* Au2CuLa8 (C2/m): r2SCAN meta-GGA ε2^inter(3 eV) 8.1, ε2^inter(5 eV) 5.0
* InNi2Pt3 (P4/mmm), on the lattice of Pt3Ni2Au: r2SCAN meta-GGA net magnetization 0.41 μ_B/atom
* inverse perovskite BaF3Li: HSE06 hybrid DFT ΔHf -3.63 eV atom⁻¹
* CuEu2In4Rh (Amm2): r2SCAN meta-GGA Eu 5d PDOS per atom integrated over occupied states 1.7, centroid of the occupied Eu 5d PDOS (EF = 0) -2.83 eV, Eu 4f PDOS per atom integrated over occupied states 6.8, centroid of the occupied Eu 4f PDOS (EF = 0) -0.34 eV, Rh 4d PDOS per atom integrated over occupied states 8.5, centroid of the occupied Rh 4d PDOS (EF = 0) -2.12 eV